DFT results

compound  symmetry  functional  remark  result
Lu5YO9  P31m  OFR2  -  conventional cell volume (15 atoms) 189.9 Å³; volume per atom 12.66 Å³
VSnS4  C2/m  LDA  doubtful  unit cell volume 222.9 Å³; number of formula units Z 2; volume per atom 18.57 Å³
CdCu3S4  P3m1  GGA-PBE  -  cell volume V 156.7 Å³; number of formula units Z 1
Sr2PdCu2  C2/c  r²SCAN  -  volume of the unit cell 457.4 Å³; number of formula units Z 4
BaCa3Zn4Ge4  C2/m  HISS  -  conventional cell volume (24 atoms) 561.8 Å³
Ga4As3P  P-43m  GGA-PBEsol  -  unit cell volume (8 atoms) 176.1 Å³; volume per atom 22.02 Å³
TaO2Br  Cmcm  r2SCAN+rVV10  -  unit cell volume (16 atoms) 273.6 Å³
Fe2Pt3Ni  C2/m  PET-OMat-S (machine-learned potential)  -  conventional cell volume 165.8 Å³; number of atoms in the cell 12
Fe3MnNi12  P4/mmm  r2SCAN+rVV10  -  unit cell volume 173.1 Å³; number of formula units Z 1
Cu2CaGeTe4  I-42m  r²SCAN  -  volume of the conventional unit cell (Z = 2) 486.2 Å³
Rb2CuBr3Cl  Immm  r2SCAN+rVV10  -  volume of the conventional unit cell 417.6 Å³; number of atoms in the cell 14
Ti2GaN MAX phase  -  rev-vdW-DF2  -  conventional cell volume 103.2 Å³; number of formula units Z 2
Cu3AlGeS5  P21  r²SCAN  -  unit cell volume 367.0 Å³; number of formula units Z 2
VNi6Zn  P4/mmm  r²SCAN  -  conventional cell volume 87.04 Å³; number of formula units Z 1
Ta3HfV2C6  P4mm  OFR2  -  cell volume (12 atoms) 128.1 Å³
ZnGa2SnN4  Pm  HSE  -  volume of the conventional unit cell (8 atoms) 99.32 Å³